1. Rb3YBr6 in R-3: DFT-HSE06 lowest optical-branch frequency at the BZ center (negative for an imaginary mode) 33.52 cm^-1